Calculated properties

## tetragonal Ba2CoLiN [P4/mmm, no. 123]
DFT (PBEsol) results
cell volume: 116.1 Å³
number of atoms in the cell: 5

## tetragonal Li2NiSn2 [I41/amd, no. 141]
r2SCAN meta-GGA results
cell volume V: 359.2 Å³
number of formula units Z: 4

## hexagonal NaPtIn [P-62m, no. 189]
DFT (PBE) results
unit cell volume: 196.2 Å³
number of formula units Z: 3

## CaZnW2O8 [I-4]
DFT (PBEsol) results
volume of the unit cell (24 atoms): 281.6 Å³

## trigonal ZrS2 [P-3m1, no. 164]
DFT-LDA results
unit cell volume: 62.26 Å³
number of formula units Z: 1

## monoclinic V5B4S4 [C2/m, no. 12]
DFT (PBE) results
unit cell volume (Z = 2): 300.0 Å³

## Ru5Pt [Pmmn]
DFT (PBEsol) results
cell volume: 163.0 Å³
number of atoms in the cell: 12

## beta-BeO
r2SCAN meta-GGA results
volume of the conventional unit cell: 57.12 Å³
number of atoms in the cell: 8